formula; symmetry; theory; result
Al₁₆Mg₁₃; I4̄3m; r2SCAN meta-GGA; "plasma energy 3.92 eV; rms Fermi velocity ⟨v_F²⟩^(1/2) 5.19 ×10⁵ m/s; λ × ρ_0 18.7 ×10⁻¹⁶ Ω m²"
Mn2PdTe4; Fd-3m; r2SCAN+rVV10; "plasma energy 3.23 eV; rms Fermi velocity ⟨v_F²⟩^(1/2) 5.11 ×10⁵ m/s; λ × ρ_0 26.9 ×10⁻¹⁶ Ω m²; charge-current spin polarization P_j 38 %"
Mg₈Sc₃; R3̄m; r2SCAN meta-GGA; "plasma energy 2.93 eV; rms Fermi velocity ⟨v_F²⟩^(1/2) 3.69 ×10⁵ m/s; λ × ρ_0 22.8 ×10⁻¹⁶ Ω m²; smallest principal plasma frequency 2.90 eV; Drude plasma energy (maximum over directions) 3.00 eV; product of resistivity and electron mean free path along the most favourable axis 22.3 ×10⁻¹⁶ Ω m²"
Zr3InN; C2/m; r2SCAN meta-GGA; "plasma energy 2.03 eV; rms Fermi velocity ⟨v_F²⟩^(1/2) 2.82 ×10⁵ m/s; λ × ρ_0 36.6 ×10⁻¹⁶ Ω m²; smallest principal plasma frequency 1.80 eV; Drude plasma energy (maximum over directions) 2.37 eV; product of resistivity and electron mean free path along the most favourable axis 28.7 ×10⁻¹⁶ Ω m²"
MgCu4ZnIn2; P4/mmm; r2SCAN meta-GGA; "plasma energy 7.67 eV; rms Fermi velocity ⟨v_F²⟩^(1/2) 13.5 ×10⁵ m/s; λ × ρ_0 11.5 ×10⁻¹⁶ Ω m²; smallest principal plasma frequency 7.20 eV; Drude plasma energy (maximum over directions) 7.90 eV; product of resistivity and electron mean free path along the most favourable axis 10.8 ×10⁻¹⁶ Ω m²"
Fe₂TaZr; P4/mmm; r2SCAN meta-GGA; "plasma energy 3.62 eV; rms Fermi velocity ⟨v_F²⟩^(1/2) 3.35 ×10⁵ m/s; λ × ρ_0 13.6 ×10⁻¹⁶ Ω m²; smallest principal plasma frequency 3.43 eV; Drude plasma energy (maximum over directions) 3.71 eV; product of resistivity and electron mean free path along the most favourable axis 13.2 ×10⁻¹⁶ Ω m²"
monoclinic cerium disulfide; -; r2SCAN meta-GGA; "plasma energy 0.20 eV; rms Fermi velocity ⟨v_F²⟩^(1/2) 1.42 ×10⁵ m/s; smallest principal plasma frequency 0.14 eV; Drude plasma energy (maximum over directions) 0.24 eV; charge-current spin polarization P_j 99 %"
Ag₂GaSSe₂; Cc; r2SCAN meta-GGA; "plasma energy 2.06 eV; rms Fermi velocity ⟨v_F²⟩^(1/2) 2.45 ×10⁵ m/s; λ × ρ_0 32.3 ×10⁻¹⁶ Ω m²; smallest principal plasma frequency 1.76 eV; Drude plasma energy (maximum over directions) 2.37 eV; product of resistivity and electron mean free path along the most favourable axis 23.4 ×10⁻¹⁶ Ω m²"
IrPd5; Cmmm; r2SCAN meta-GGA; "plasma energy 5.24 eV; rms Fermi velocity ⟨v_F²⟩^(1/2) 3.19 ×10⁵ m/s; λ × ρ_0 6.95 ×10⁻¹⁶ Ω m²; smallest principal plasma frequency 4.74 eV; Drude plasma energy (maximum over directions) 5.60 eV; product of resistivity and electron mean free path along the most favourable axis 5.96 ×10⁻¹⁶ Ω m²"
FeIrNiO₆; P3̄1c; r2SCAN+U; "plasma energy 1.60 eV; rms Fermi velocity ⟨v_F²⟩^(1/2) 1.69 ×10⁵ m/s; λ × ρ_0 33.6 ×10⁻¹⁶ Ω m²; smallest principal plasma frequency 1.60 eV; Drude plasma energy (maximum over directions) 1.61 eV; product of resistivity and electron mean free path along the most favourable axis 32.8 ×10⁻¹⁶ Ω m²"
Y6ScZn2; C2/m; r2SCAN meta-GGA; "plasma energy 2.24 eV; rms Fermi velocity ⟨v_F²⟩^(1/2) 2.55 ×10⁵ m/s; λ × ρ_0 27.0 ×10⁻¹⁶ Ω m²; smallest principal plasma frequency 1.76 eV; Drude plasma energy (maximum over directions) 2.66 eV; product of resistivity and electron mean free path along the most favourable axis 21.0 ×10⁻¹⁶ Ω m²"
Ca₆In₅; Immm; r2SCAN meta-GGA; "plasma energy 3.18 eV; rms Fermi velocity ⟨v_F²⟩^(1/2) 4.82 ×10⁵ m/s; λ × ρ_0 26.0 ×10⁻¹⁶ Ω m²; smallest principal plasma frequency 2.87 eV; Drude plasma energy (maximum over directions) 3.33 eV; product of resistivity and electron mean free path along the most favourable axis 22.3 ×10⁻¹⁶ Ω m²"
CaCuSn₂; Immm; r2SCAN meta-GGA; "plasma energy 3.76 eV; rms Fermi velocity ⟨v_F²⟩^(1/2) 6.70 ×10⁵ m/s; λ × ρ_0 24.5 ×10⁻¹⁶ Ω m²; smallest principal plasma frequency 3.01 eV; Drude plasma energy (maximum over directions) 4.28 eV; product of resistivity and electron mean free path along the most favourable axis 18.4 ×10⁻¹⁶ Ω m²"
Sb₅Sc₄Ti; I4/mmm; r2SCAN meta-GGA; "plasma energy 2.22 eV; rms Fermi velocity ⟨v_F²⟩^(1/2) 3.40 ×10⁵ m/s; λ × ρ_0 36.7 ×10⁻¹⁶ Ω m²; smallest principal plasma frequency 2.09 eV; Drude plasma energy (maximum over directions) 2.29 eV; product of resistivity and electron mean free path along the most favourable axis 34.5 ×10⁻¹⁶ Ω m²"
AuSr₂Zn; P2₁/m; r2SCAN meta-GGA; "plasma energy 3.74 eV; rms Fermi velocity ⟨v_F²⟩^(1/2) 5.27 ×10⁵ m/s; λ × ρ_0 20.7 ×10⁻¹⁶ Ω m²; smallest principal plasma frequency 2.78 eV; Drude plasma energy (maximum over directions) 4.66 eV; product of resistivity and electron mean free path along the most favourable axis 14.7 ×10⁻¹⁶ Ω m²"
CuMoPd₂; P4/mmm; r2SCAN meta-GGA; "plasma energy 6.19 eV; rms Fermi velocity ⟨v_F²⟩^(1/2) 6.38 ×10⁵ m/s; λ × ρ_0 8.75 ×10⁻¹⁶ Ω m²; smallest principal plasma frequency 5.65 eV; Drude plasma energy (maximum over directions) 6.44 eV; product of resistivity and electron mean free path along the most favourable axis 8.08 ×10⁻¹⁶ Ω m²"
GaTeZr₂; Cmcm; r2SCAN+rVV10; "plasma energy 3.03 eV; rms Fermi velocity ⟨v_F²⟩^(1/2) 4.73 ×10⁵ m/s; λ × ρ_0 26.6 ×10⁻¹⁶ Ω m²; smallest principal plasma frequency 2.21 eV; Drude plasma energy (maximum over directions) 3.71 eV; product of resistivity and electron mean free path along the most favourable axis 17.7 ×10⁻¹⁶ Ω m²"
FePd₃; I4/mmm; r2SCAN meta-GGA; "plasma energy 4.96 eV; rms Fermi velocity ⟨v_F²⟩^(1/2) 5.51 ×10⁵ m/s; λ × ρ_0 13.0 ×10⁻¹⁶ Ω m²; smallest principal plasma frequency 4.91 eV; Drude plasma energy (maximum over directions) 4.98 eV; product of resistivity and electron mean free path along the most favourable axis 13.0 ×10⁻¹⁶ Ω m²"
BEuN₂; R3̄c; r2SCAN meta-GGA; "plasma energy 0.57 eV; rms Fermi velocity ⟨v_F²⟩^(1/2) 0.78 ×10⁵ m/s; λ × ρ_0 124 ×10⁻¹⁶ Ω m²; smallest principal plasma frequency 0.48 eV; Drude plasma energy (maximum over directions) 0.72 eV; product of resistivity and electron mean free path along the most favourable axis 77.7 ×10⁻¹⁶ Ω m²"
AuLaSb₂; P4/nmm; r2SCAN+rVV10; "plasma energy 4.57 eV; rms Fermi velocity ⟨v_F²⟩^(1/2) 9.25 ×10⁵ m/s; λ × ρ_0 24.9 ×10⁻¹⁶ Ω m²; smallest principal plasma frequency 1.42 eV; Drude plasma energy (maximum over directions) 5.50 eV; product of resistivity and electron mean free path along the most favourable axis 17.6 ×10⁻¹⁶ Ω m²"
NbNi₁₂Zn₃; P4/mmm; r2SCAN meta-GGA; "plasma energy 3.22 eV; rms Fermi velocity ⟨v_F²⟩^(1/2) 2.82 ×10⁵ m/s; λ × ρ_0 16.5 ×10⁻¹⁶ Ω m²; smallest principal plasma frequency 2.33 eV; Drude plasma energy (maximum over directions) 3.58 eV; product of resistivity and electron mean free path along the most favourable axis 13.3 ×10⁻¹⁶ Ω m²"
InLa₂Pt₄Sb₃; P4̄m2; r2SCAN meta-GGA; "plasma energy 4.17 eV; rms Fermi velocity ⟨v_F²⟩^(1/2) 6.59 ×10⁵ m/s; λ × ρ_0 19.7 ×10⁻¹⁶ Ω m²; smallest principal plasma frequency 3.58 eV; Drude plasma energy (maximum over directions) 4.43 eV; product of resistivity and electron mean free path along the most favourable axis 17.5 ×10⁻¹⁶ Ω m²"
C₄Hf₃Mo; R3̄m; r2SCAN meta-GGA; "plasma energy 2.82 eV; rms Fermi velocity ⟨v_F²⟩^(1/2) 4.06 ×10⁵ m/s; λ × ρ_0 28.8 ×10⁻¹⁶ Ω m²; smallest principal plasma frequency 2.81 eV; Drude plasma energy (maximum over directions) 2.85 eV; product of resistivity and electron mean free path along the most favourable axis 27.3 ×10⁻¹⁶ Ω m²"
Ba₄MgZn₃; P4/mmm; r2SCAN meta-GGA; "plasma energy 4.07 eV; rms Fermi velocity ⟨v_F²⟩^(1/2) 5.67 ×10⁵ m/s; λ × ρ_0 17.4 ×10⁻¹⁶ Ω m²; smallest principal plasma frequency 3.95 eV; Drude plasma energy (maximum over directions) 4.13 eV; product of resistivity and electron mean free path along the most favourable axis 16.9 ×10⁻¹⁶ Ω m²"
GaIrNbRh; I4̄m2; r2SCAN meta-GGA; "plasma energy 2.87 eV; rms Fermi velocity ⟨v_F²⟩^(1/2) 4.11 ×10⁵ m/s; λ × ρ_0 28.5 ×10⁻¹⁶ Ω m²; smallest principal plasma frequency 2.04 eV; Drude plasma energy (maximum over directions) 4.04 eV; product of resistivity and electron mean free path along the most favourable axis 15.9 ×10⁻¹⁶ Ω m²"
Ga₃Mg₂Pd; P6₃/mmc; r2SCAN meta-GGA; "plasma energy 5.46 eV; rms Fermi velocity ⟨v_F²⟩^(1/2) 9.34 ×10⁵ m/s; λ × ρ_0 16.8 ×10⁻¹⁶ Ω m²; smallest principal plasma frequency 5.38 eV; Drude plasma energy (maximum over directions) 5.49 eV; product of resistivity and electron mean free path along the most favourable axis 16.1 ×10⁻¹⁶ Ω m²"
AgBa₄Se₃; Pmmm; r2SCAN+rVV10; "plasma energy 1.80 eV; rms Fermi velocity ⟨v_F²⟩^(1/2) 2.78 ×10⁵ m/s; λ × ρ_0 46.0 ×10⁻¹⁶ Ω m²; smallest principal plasma frequency 1.49 eV; Drude plasma energy (maximum over directions) 2.16 eV; product of resistivity and electron mean free path along the most favourable axis 32.6 ×10⁻¹⁶ Ω m²"
AlGaLaY; F4̄3m; r2SCAN meta-GGA; "plasma energy 3.88 eV; rms Fermi velocity ⟨v_F²⟩^(1/2) 6.23 ×10⁵ m/s; λ × ρ_0 22.3 ×10⁻¹⁶ Ω m²"
Pt₂Si₂Y; I4/mmm; r2SCAN meta-GGA; "plasma energy 5.23 eV; rms Fermi velocity ⟨v_F²⟩^(1/2) 5.81 ×10⁵ m/s; λ × ρ_0 11.1 ×10⁻¹⁶ Ω m²; smallest principal plasma frequency 4.81 eV; Drude plasma energy (maximum over directions) 5.97 eV; product of resistivity and electron mean free path along the most favourable axis 8.99 ×10⁻¹⁶ Ω m²"
Hf₂In₃; P4/m; r2SCAN meta-GGA; "plasma energy 3.68 eV; rms Fermi velocity ⟨v_F²⟩^(1/2) 4.95 ×10⁵ m/s; λ × ρ_0 19.3 ×10⁻¹⁶ Ω m²; smallest principal plasma frequency 2.98 eV; Drude plasma energy (maximum over directions) 3.99 eV; product of resistivity and electron mean free path along the most favourable axis 17.7 ×10⁻¹⁶ Ω m²"
Ir₅NbTi₆; Immm; r2SCAN meta-GGA; "plasma energy 4.00 eV; rms Fermi velocity ⟨v_F²⟩^(1/2) 4.56 ×10⁵ m/s; λ × ρ_0 14.3 ×10⁻¹⁶ Ω m²; smallest principal plasma frequency 3.19 eV; Drude plasma energy (maximum over directions) 5.26 eV; product of resistivity and electron mean free path along the most favourable axis 8.29 ×10⁻¹⁶ Ω m²"
C₁₂Rh₅Tb₈; C2/m; r2SCAN meta-GGA; "plasma energy 2.32 eV; rms Fermi velocity ⟨v_F²⟩^(1/2) 3.84 ×10⁵ m/s; λ × ρ_0 37.6 ×10⁻¹⁶ Ω m²; smallest principal plasma frequency 1.62 eV; Drude plasma energy (maximum over directions) 2.86 eV; product of resistivity and electron mean free path along the most favourable axis 27.1 ×10⁻¹⁶ Ω m²"